Rh2CuGa (Fm-3m)
functional: PBEsol
unit cell volume: 207.1 Å³
number of formula units Z: 4
volume per atom: 12.95 Å³